First-principles data

Within r2SCAN+rVV10, C2H6OS (space group P21/c) is found to have a mean C Bader volume of 11.3 Å³, a mean H Bader volume of 6.1 Å³, a mean O Bader volume of 17.6 Å³ and a mean S Bader volume of 17.2 Å³.

Within DFT-r2SCAN, BaPt2Sn2 (space group P21/m, monoclinic) is found to have a main component V_zz of the EFG tensor at Ba of 3.02 ×10²¹ V/m², an asymmetry parameter of the electric field gradient at Ba of 0.58, a size of the Ba NMR quadrupolar coupling C_Q of 17.3 MHz and a frequency of the uppermost Ba NQR line of 9.10 MHz.